Calculated properties

crystal, symmetry, theory, resistivity–mean free path product along the worst axis [×10⁻¹⁶ Ω m²]
InPtRh2B, "P4/mmm, #123", r²SCAN, 98.0